Simulation summary

Calculations on Ta2CrCu (space group P4/mmm) with HISS (remark: without LO-TO splitting) yield a highest zone-center phonon of 301 cm⁻¹.
With HSE06, we obtain for La2Ge2S (space group R-3m, #166) (remark: without LO-TO splitting) a highest zone-center phonon of 226 cm⁻¹.
With HSE06, we obtain for Ti3WPd2 (space group Cmmm) (at 3 GPa) (remark: without LO-TO splitting) a highest zone-center phonon of 274 cm⁻¹.
With r2SCAN, we obtain for CuPt4 (space group I4/m, #87) (remark: without LO-TO splitting) a highest zone-center phonon of 183 cm⁻¹.
Calculations on Sn4Co3 (space group R-3m, #166) with PET-OMat-S (machine-learned potential) (remark: without LO-TO splitting) yield a highest zone-center phonon of 202 cm⁻¹.
Calculations on ordered Hg0.6Zn0.4Te (space group I-4m2, #119) (-2.4% uniaxial strain along [001]) with PET-OMAD-S+D3(BJ) (machine-learned potential) (remark: without LO-TO splitting) yield a highest zone-center phonon of 188 cm⁻¹.
With PET-OMat-S (machine-learned potential), we obtain for RhTiAs (space group F-43m, #216) (remark: without LO-TO splitting) a highest zone-center phonon of 250 cm⁻¹.
Calculations on V7Re (space group I4/mmm) with PBEsol (remark: without LO-TO splitting) yield a highest zone-center phonon of 298 cm⁻¹.
With PBEsol, we obtain for ScLaO3 (space group R-3, #148) (on the lattice of LaLuO3) (remark: without LO-TO splitting) a highest zone-center phonon of 531 cm⁻¹.
Calculations on NbZn2 (space group I4/mmm) with HSE06 (remark: without LO-TO splitting) yield a highest zone-center phonon of 211 cm⁻¹.
Calculations on CdCu4Ti (space group F-43m, #216) with PBEsol (remark: without LO-TO splitting) yield a highest zone-center phonon of 351 cm⁻¹.
With r2SCAN, we obtain for SrHfAs2O8 (space group C2/m, #12) (remark: has imaginary modes; without LO-TO splitting) a highest zone-center phonon of 955 cm⁻¹.